## monoclinic RuCa2Si2 (#12)
r2SCAN results
net magnetic moment: 0.00 μB per formula unit

## orthorhombic AuEu (#63)
PBEsol results
total magnetic moment: 7.12 μB per formula unit

## ZrCl2 (P63/mmc)
r2SCAN+D4 results
total spin moment per formula unit: 0.00 μB

## orthorhombic CrMgB3O7 (#67)
PBE+U results
magnetic moment: 0.00 μB per formula unit

## monoclinic lead cobalt tungstate (Pb2CoWO6) (#12)
r2SCAN+U results
magnetic moment: 0.00 μB per formula unit

## tetragonal Pd2EuAs2 (#123)
PBE results
remark: another spin order may be lower
magnetic moment: 6.83 μB/formula unit

## monoclinic AlCdGeAs3 (#4)
r2SCAN+rVV10 results
net moment per formula unit: 0.00 μB

## monoclinic Ta2AgTe4 (#6)
r2SCAN+rVV10 results
magnetic moment: 0.00 μB per formula unit

## Ni2Au (P-3m1)
WC results
remark: another spin order may be lower
total magnetic moment: 1.19 μB/formula unit

## Sr2Co3O5 (Immm)
mBEEF results
remark: another spin order may be lower
net moment per formula unit: 7.50 μB

## orthorhombic Sn4Cu4La3 (#71)
r2SCAN results
magnetic moment per formula unit: 0.00 μB

## tetragonal InSrLiAs2 (#119)
r2SCAN results
magnetic moment per formula unit: 0.00 μB

## cubic MgFeMnV (#216)
r2SCAN+rVV10 results
remark: doubtful; another spin order may be lower
net magnetic moment: 3.92 μB per formula unit

## triclinic VMgCuCaSe4 (#2)
r2SCAN results
remark: the magnetic order is undecided
total magnetic moment: 0.77 μB/formula unit

## orthorhombic MgGeAsP (#24)
r2SCAN results
magnetic moment: 0.00 μB per formula unit

## rhombohedral MgFeC2O6 (#148)
r2SCAN+rVV10 results
total magnetic moment: 0.00 μB per formula unit

## 3R-silver nickel oxide (#166)
PBE results
total spin moment: 0.00 μB/formula unit

## monoclinic La2BN3 (#12)
PBEsol results
total spin moment per formula unit: 0.00 μB

## trigonal BiNiBaO6 (#149)
r2SCAN results
remark: another spin order may be lower
net moment: 1.00 μB/formula unit

## monoclinic Ag3Cs2F6 (#12)
r2SCAN+rVV10 results
remark: the magnetic order is undecided
total spin moment: 1.00 μB per formula unit

## trigonal AlFe2Sb (#164)
r2SCAN+rVV10 results
remark: the magnetic order is undecided
total magnetic moment per formula unit: 4.79 μB

## monoclinic TcMnO3 (#15)
r2SCAN+U results
total spin moment: 0.00 μB/formula unit

## KW3S3 (P63/m)
r2SCAN results
total spin moment: 0.00 μB per formula unit

## monoclinic Ni2LaB2 (#15)
r2SCAN results
total spin moment: 0.00 μB/formula unit